Calculated properties

1. MnAu8Ga2 (P-1): DFT (r2SCAN) volume of the unit cell 193.2 Å³, number of atoms in the cell 11
2. PbLi2GeS4 (I-42m): DFT (r2SCAN) volume of the unit cell (Z = 2) 334.9 Å³
3. Sc2MgGeO6 (R3): DFT-PBEsol volume of the unit cell (hexagonal axes) 317.2 Å³, number of atoms in the cell 30
4. La3In2 (P4/mbm): DFT (r2SCAN) volume of the unit cell 342.9 Å³, number of formula units Z 2, volume per atom 34.29 Å³